Computed values

r²SCAN+U predicts that trigonal Cu2FeGaO4 in P-3m1 has a Curie Weiss temperature of 2.5 K.

r²SCAN+U predicts that monoclinic Fe2F5·2H2O in C2/c has a Curie Weiss temperature of -255 K. Experiment gives Fe2F5(H2O)2 (Imma) a Curie-Weiss temperature of -138 K (powder, Curie-Weiss fit 94-300 K, magnetic susceptibility).

r²SCAN+U predicts that triclinic Na2Mn3O7 in P-1 has a Curie Weiss temperature of 51 K.

r²SCAN gives Sr5Ir3O12 in P-62m a Curie Weiss temperature of -92 K.

r²SCAN+U gives monoclinic Na2NiMn2O6 in C2/m a Curie Weiss temperature of -31 K.

r²SCAN+U gives orthorhombic BiCrTaO6 in Cmm2 a Curie Weiss temperature of -39 K.

r²SCAN+U predicts that Fe2P2O7 in P-1 has a Curie Weiss temperature of 0.36 K.

r²SCAN+U+rVV10 predicts that LiTl2MnCl5 in Cmc21 has a Curie Weiss temperature of 0.28 K.

r²SCAN+rVV10 predicts that CuC4N10H10Cl2 in P-1 has a Curie Weiss temperature of -0.75 K.

r²SCAN+rVV10 gives triclinic C15H13MnNO5 in P-1 a Curie Weiss temperature of -19 K.

r²SCAN+U gives orthorhombic CrTiO3(OH) in Pmc21 a Curie Weiss temperature of -26 K.

r²SCAN+rVV10 predicts that trigonal C7H8MnO7 in P3221 has a Curie Weiss temperature of -96 K.

r²SCAN+U predicts that orthorhombic LiCrGeO4 in Imma has a Curie Weiss temperature of -77 K.

r²SCAN+U+rVV10 gives CrH2F2 in C2/m a Curie Weiss temperature of 9.7 K.

r²SCAN gives double perovskite Gd2MgIrO6 (remark: Some of its fitted couplings may be false, so none of these values can be relied on) a Curie Weiss temperature of -9.1 K.

r²SCAN+U+rVV10 predicts that rhombohedral Na3Li3MnI8 in R-3m has a Curie Weiss temperature of -5.9 K.